With spin-polarised G₀W₀@HSE06, we obtain for Fe2AlVO6 (R3) a height of the lowest empty d state above the conduction band bottom from one-shot GW on top of HSE06 of 0.00 eV.